First-principles data

According to PBEsol, SrSnS3 (R-3c) has a volume of 23.7 Å³/atom.
At the r2SCAN+rVV10 level, MnEuBaS3 (Cmcm) shows a 5p-projected electron count per Ba site in the occupied bands of 6.0, an occupied Ba 5p band centre relative to E_F of -14.08 eV, a 5d-projected electron count per Eu site in the occupied bands of 1.6, a 4f-projected electron count per Eu site in the occupied bands of 6.8, an occupied Eu 4f band centre relative to E_F of -0.22 eV and a 3d-projected electron count per Mn site in the occupied bands of 5.4.
According to r2SCAN, GaBeBO4 (I212121) has a B_0 of 208 GPa.
At the PBEsol level, ZnLa3N (P4/mmm) shows a computed E_g of 0.00 eV.
At the r2SCAN with HSE06 band edges level, the F_{Te} defect in Ag2La2O2TeSe (P4mm) (growth conditions most conducive to defect formation) (remark: further charges may be stable) shows a formation energy E_f of the defect with charge +1 for a Fermi level at the top of the valence band of 1.11 eV, a formation energy E_f of the defect with charge 0 for a Fermi level at the top of the valence band of 1.96 eV and a formation energy E_f of the defect with charge -1 for a Fermi level at the top of the valence band of 2.69 eV.
According to r2SCAN, AcBa2RbF8 (I-4m2) has an EFG V_zz (Rb) of -1.34 ×10²¹ V/m², an asymmetry parameter of the electric field gradient at Rb of 0.00, a modulus of the rubidium nuclear quadrupole coupling e²Qq/h of 4.32 MHz, a maximum rubidium nuclear quadrupole resonance (NQR) frequency of 2.16 MHz, an EFG V_zz (Ac) of 5.62 ×10²¹ V/m² and an asymmetry parameter of the electric field gradient at Ac of 0.00.
At the r2SCAN level, Mn2Pd2PtCu2 (C2/m) shows a Fermi-level density of states of 0.43 per eV per atom.
At the r2SCAN with HSE06 band edges level, the V_{Ag} defect in Ag4K2S3 (C2/m) (lattice site 4i, frac. coords [0.49, 0, 0.62]) shows a (0/-) acceptor level above the valence band of 0.03 eV and a (0/-) acceptor level below the conduction band of 0.85 eV.
According to r2SCAN, SnGaAu (F-43m) has a ΔE_f of -0.11 eV atom⁻¹.
According to r2SCAN, CaP3O9 (C2221) has a net magnetization of 0.08 μ_B/atom.
At the r2SCAN + spin-orbit coupling level, BaCuScS3 (Cmcm) (remark: The undoped crystal's own electrons and holes change the coefficient by 10 μV/K or more up to 10¹⁸ per cm³ at 900 K, and the second set's often at heavier doping and lower temperature too. Those values hang on the gap, and on giving electrons and holes the same relaxation time. r2SCAN usually makes a gap too narrow. HSE06 gives these bands a gap of 1.76 eV) shows an electrical conductivity per relaxation time σ/τ of the undoped material at 600 K of 0.00015 ×10¹⁸ per Ω m s and an electrical conductivity per relaxation time σ/τ of the undoped material at 900 K of 0.0091 ×10¹⁸ per Ω m s.
According to r2SCAN, Hf4CNS2 (P-3m1) has a reflectivity (450 nm) of 47 %, a reflectivity (550 nm) of 53 %, a reflectivity (633 nm) of 55 % and a reflectivity (650 nm) of 55 %.